Computed values

Rb3BrI2 in No. 164, on the lattice of K3BrI2 | DFT (PBEsol) | lowest zone-center optical phonon frequency (negative if imaginary): 51.00 1/cm | average electronic part of the relative permittivity: 2.997 | mean long-wavelength refractive index: 1.731 | birefringence n_∥ − n_⊥ relative to the optic axis: -0.003
CoZn3 in No. 139, on the lattice of CoPt3 | PET-OMat-S (machine-learned potential) | lowest zone-center optical phonon frequency (negative if imaginary): 93.71 1/cm
Sr3SnO4 in No. 38 | HSE06 hybrid DFT | lowest zone-center optical phonon frequency (negative if imaginary): -245.0 1/cm
GeSiC in No. 44 | PET-OMat-S (machine-learned potential) | lowest zone-center optical phonon frequency (negative if imaginary): 131.0 1/cm